Simulation summary

crystal, space group, theory, result
zinc silicate-III, -, r²SCAN, EFG tensor eigenvalue Vzz for Zn 2.48 ×10²¹ V/m²; Zn-site field-gradient asymmetry parameter 0.65; absolute value of eQV_zz/h at the zinc nucleus 7.32 MHz; position of the highest-frequency peak in the zinc NQR spectrum 2.05 MHz; EFG tensor eigenvalue Vzz for Si -0.47 ×10²¹ V/m²; Si-site field-gradient asymmetry parameter 0.89
La6Ru2Ga, C2/m, r²SCAN, EFG tensor eigenvalue Vzz for Ru 15.3 ×10²¹ V/m²; Ru-site field-gradient asymmetry parameter 0.20; absolute value of eQV_zz/h at the ruthenium nucleus 170 MHz; position of the highest-frequency peak in the ruthenium NQR spectrum 50.7 MHz; EFG tensor eigenvalue Vzz for Ga -2.97 ×10²¹ V/m²; Ga-site field-gradient asymmetry parameter 0.20
LiPaAsO, P4/nmm, r²SCAN, EFG tensor eigenvalue Vzz for Li -0.06 ×10²¹ V/m²; Li-site field-gradient asymmetry parameter 0.00; absolute value of eQV_zz/h at the lithium nucleus 0.060 MHz; position of the highest-frequency peak in the lithium NQR spectrum 0.030 MHz; EFG tensor eigenvalue Vzz for As 1.20 ×10²¹ V/m²; As-site field-gradient asymmetry parameter 0.00
potassium difluorophosphate, Pnma, r²SCAN, EFG tensor eigenvalue Vzz for O 7.58 ×10²¹ V/m²; O-site field-gradient asymmetry parameter 0.21; absolute value of eQV_zz/h at the oxygen nucleus 4.69 MHz; position of the highest-frequency peak in the oxygen NQR spectrum 1.40 MHz
FeV2Se4, C2/m, r²SCAN, EFG tensor eigenvalue Vzz for Fe -5.98 ×10²¹ V/m²; Fe-site field-gradient asymmetry parameter 0.82; EFG tensor eigenvalue Vzz for V -2.16 ×10²¹ V/m²; V-site field-gradient asymmetry parameter 0.45; absolute value of eQV_zz/h at the vanadium nucleus 2.72 MHz; position of the highest-frequency peak in the vanadium NQR spectrum 0.571 MHz
C12H13NO3S, P21, r2SCAN+rVV10, EFG tensor eigenvalue Vzz for N -8.64 ×10²¹ V/m²; N-site field-gradient asymmetry parameter 0.39; absolute value of eQV_zz/h at the nitrogen nucleus 4.27 MHz; position of the highest-frequency peak in the nitrogen NQR spectrum 3.62 MHz; EFG tensor eigenvalue Vzz for S 17.8 ×10²¹ V/m²; S-site field-gradient asymmetry parameter 0.99
BaAgScSe3, Pnma, r2SCAN+rVV10, EFG tensor eigenvalue Vzz for Sc -1.80 ×10²¹ V/m²; Sc-site field-gradient asymmetry parameter 0.55; absolute value of eQV_zz/h at the scandium nucleus 9.58 MHz; position of the highest-frequency peak in the scandium NQR spectrum 1.99 MHz
Al(OH)2At·2H2O, C2/c, r2SCAN+rVV10, EFG tensor eigenvalue Vzz for Al -1.51 ×10²¹ V/m²; Al-site field-gradient asymmetry parameter 0.51; absolute value of eQV_zz/h at the aluminum nucleus 5.34 MHz; position of the highest-frequency peak in the aluminum NQR spectrum 1.53 MHz; EFG tensor eigenvalue Vzz for At 13.0 ×10²¹ V/m²; At-site field-gradient asymmetry parameter 0.39
C12H16MoO6S4, P-1, r2SCAN+rVV10, EFG tensor eigenvalue Vzz for Mo 16.8 ×10²¹ V/m²; Mo-site field-gradient asymmetry parameter 0.64; absolute value of eQV_zz/h at the molybdenum nucleus 8.95 MHz; position of the highest-frequency peak in the molybdenum NQR spectrum 2.51 MHz
Ba7In2Se6F8, C2/m, r²SCAN, EFG tensor eigenvalue Vzz for In -8.99 ×10²¹ V/m²; In-site field-gradient asymmetry parameter 0.41; absolute value of eQV_zz/h at the indium nucleus 168 MHz; position of the highest-frequency peak in the indium NQR spectrum 27.6 MHz
SrRhIrAs2, I-4m2, r²SCAN, EFG tensor eigenvalue Vzz for Sr -2.28 ×10²¹ V/m²; Sr-site field-gradient asymmetry parameter 0.00; absolute value of eQV_zz/h at the strontium nucleus 16.8 MHz; position of the highest-frequency peak in the strontium NQR spectrum 2.80 MHz; Rh-site field-gradient asymmetry parameter 0.00
LaRh2GeN, Cmcm, r²SCAN, EFG tensor eigenvalue Vzz for La 10.2 ×10²¹ V/m²; La-site field-gradient asymmetry parameter 0.08; absolute value of eQV_zz/h at the lanthanum nucleus 50.9 MHz; position of the highest-frequency peak in the lanthanum NQR spectrum 10.9 MHz; EFG tensor eigenvalue Vzz for Rh -3.55 ×10²¹ V/m²; Rh-site field-gradient asymmetry parameter 0.61